Task: estimate the DFT (r2SCAN) result for ScZr2Al [I4/mmm, no. 139].
Answer: distance to the convex hull 44 meV per atom, cohesive energy Ec 5.01 eV atom⁻¹, total DOS at the Fermi energy 0.84 per eV per atom, Sommerfeld constant without mass enhancement 7.92 mJ/(mol K²) and density 4.99 g/cm3

Q: What does DFT (r2SCAN) give for Y2NS [R3m, no. 160]?
A: The distance to the convex hull is 67 meV per atom, the cohesive energy Ec is 6.04 eV atom⁻¹, the total DOS at the Fermi energy is 0.26 per eV per atom, the Sommerfeld constant without mass enhancement is 2.44 mJ/(mol K²) and the density is 5.16 g/cm3.

Q: What does DFT (r2SCAN) give for Ba2SrLaO4 [P2/m, no. 10]?
A: The distance to the convex hull is 41 meV per atom, the cohesive energy Ec is 5.54 eV atom⁻¹, the total DOS at the Fermi energy is 0.23 per eV per atom, the Sommerfeld constant without mass enhancement is 4.40 mJ/(mol K²) and the density is 6.19 g/cm3.

Q: What does DFT (r2SCAN) give for Pd6Au5Zn [Cmmm, no. 65]?
A: The distance to the convex hull is 18 meV per atom, the cohesive energy Ec is 3.79 eV atom⁻¹, the total DOS at the Fermi energy is 0.30 per eV per atom, the Sommerfeld constant without mass enhancement is 8.5 mJ/(mol K²), the density is 14.66 g/cm3 and the spin-orbit-corrected formation energy per atom is -0.193 eV atom⁻¹.